Calculated properties

## VMo3Au2 (P1, no. 1)
PET-MAD-S 1.6 (machine-learned potential) results
volume of the conventional unit cell (Z = 1): 95.71 Å³

## AuAlWO6 (P-1, no. 2)
DFT-r2SCAN results
volume of the conventional unit cell: 214.2 Å³
number of formula units Z: 2

## BiP2O6F (P42/mcm, no. 132)
r2SCAN+rVV10 results
volume of the conventional unit cell: 296.0 Å³
number of atoms in the cell: 20
volume per atom: 14.80 Å³

## Pd6AuPt (P4/mmm, no. 123)
SOGGA results
volume of the conventional unit cell (8 atoms): 117.4 Å³
volume per atom: 14.67 Å³

## La8Ti5ReO24 (R-3)
r2SCAN+U results
volume of the conventional unit cell (hexagonal axes, Z = 3): 1419 Å³

## Ca3In2As4 (Pnnm, no. 58)
r2SCAN+rVV10 results
volume of the conventional unit cell (18 atoms): 458.6 Å³

## Li3AsSe3S (Cm, no. 8)
DFT-r2SCAN results
volume of the conventional unit cell: 367.8 Å³
number of atoms in the cell: 16
volume per atom: 22.99 Å³

## Th2N2Te (I4/mmm, no. 139)
DFT-HSE06 results
volume of the conventional unit cell (10 atoms): 219.3 Å³

## LaAuAlSi2 (I4mm, no. 107)
SCAN+rVV10 results
volume of the conventional unit cell: 193.3 Å³
number of atoms in the cell: 10
volume per atom: 19.33 Å³

## sodium monoxide (Pn-3m, no. 224)
DFT-PBEsol results
volume of the conventional unit cell (6 atoms): 125.4 Å³

## Sr5AuBi3 (P63/mcm)
DFT-r2SCAN results
volume of the conventional unit cell: 634.5 Å³
number of atoms in the cell: 18
volume per atom: 35.25 Å³

## dilanthanum trisulfide (Pnma, no. 62)
r2SCAN+D3 results
volume of the conventional unit cell: 497.4 Å³
number of atoms in the cell: 20